Formula	Space group	Functional	Result
PaIBr6	C2/m	r2SCAN+rVV10	electric field gradient V_zz at Pa 26.9 ×10²¹ V/m²; η_Q(Pa) 0.02; electric field gradient V_zz at I 187 ×10²¹ V/m²; η_Q(I) 0.01; absolute value of the nuclear quadrupole coupling constant of iodine 3104 MHz; highest zero-field quadrupole resonance frequency of the I nuclei 931 MHz
Co2PdPt2	C2/m, monoclinic	r2SCAN meta-GGA	magnetic moment 1.05 μ_B/atom